{"compound": "SrCaZrPtO6", "space_group": "Pmmm", "method": "CHGNet 0.3.0 (machine-learned potential)", "volume of the unit cell [Å³]": 136.3, "number of atoms in the cell": 10}
{"compound": "RhNiCuAl", "space_group": "Pmmm", "method": "DFT-LDA", "cell volume [Å³]": 46.88, "number of formula units Z": 1}
{"compound": "HfAuMg₂", "space_group": "F4̄3m", "method": "SevenNet-l3i5 (machine-learned potential)", "volume of the unit cell [Å³]": 311.0, "number of formula units Z": 4}
{"compound": "Sn₃Hg₃Se₂Te₄", "space_group": "Cm", "method": "r2SCAN meta-GGA", "volume of the conventional unit cell (Z = 2) [Å³]": 690.8}